Cu$_{2}$YLaAs$_{4}$ (P4mm) / DFT-r2SCAN / volume 19.8 Å³ per atom